Computed values

RuPtO4 (#65) (at 2 GPa) was studied in r2SCAN, where its longest Ru–X distance (X = first-shell neighbor) equals 1.976 angstrom and its relative volume change equals -0.733 %.